First-principles data

## AgIn$_{2}$Ga$_{9}$ in P4/mmm, No. 123
DFT-r2SCAN results
remark: elastically unstable
elastic constant C$_{11}$: 74.0 GPa
elastic constant C$_{12}$: 46.1 GPa
elastic constant C$_{13}$: 46.0 GPa
elastic constant C$_{33}$: 53.5 GPa
elastic constant C$_{44}$: -1.1 GPa
elastic constant C$_{66}$: 12.0 GPa

## Mg2HfSe4 in Cmmm
DFT-HSE06 results
calculated smallest valence-to-conduction band separation at the same k-point: 1.81 eV
bandgap calculated with spin–orbit coupling (SOC): 1.64 eV

## Pd3CuZn4 in P4/mmm
DFT-r2SCAN results
modulus of rigidity: 43.8 GPa
Young modulus: 120 GPa
Poisson's ratio (μ): 0.37
mass per unit volume: 9.86 g/cm³
incompressibility K: 153 GPa
universal anisotropy index A^U: 5.3

## K$_{2}$Ca$_{2}$SbP in P4mm, No. 99
r²SCAN+rVV10 results
in-plane (ab) electron effective mass: 1.1 m₀
conduction-band effective mass along c: 0.50 m₀

## YZr$_{3}$N$_{4}$ in Pm$\bar{3}$m, No. 221
DFT-r2SCAN results
elastic constant C$_{11}$: 499 GPa
elastic constant C$_{12}$: 108 GPa
elastic constant C$_{44}$: 142 GPa

## Cs$_{2}$Ag$_{2}$NiPdSe$_{4}$ in Pmm2, No. 25
PET-OMat-S (machine-learned potential) results
average volume per atom: 29.9 A^3/atom

## Ni$_{2}$Fe$_{2}$Co$_{3}$ in Cm, No. 8
PBEsol+DMFT results
long-time d-shell moment in the paramagnet (maximum over sites): 1.585 Bohr magnetons
largest instantaneous d-electron local moment: 2.286 Bohr magnetons
effective mass enhancement: 2.421

## a-Zr$_{0.6}$Ti$_{0.4}$O$_{2}$/GaN gate stack
r²SCAN with hybrid band edges results
remark: a learned potential made the glass
VBO (semiconductor relative to the insulator): 1.03 eV